Simulation summary

MgRuIrGe (space group F-43m) was studied in r2SCAN meta-GGA, where its unit cell volume equals 222.1 Å³, its number of atoms in the cell equals 16 and its volume per atom equals 13.88 Å³. Within r²SCAN+U, Fe2Mn3GeO8 (space group R3m) is found to have a volume of the unit cell (hexagonal axes, Z = 3) of 467.5 Å³.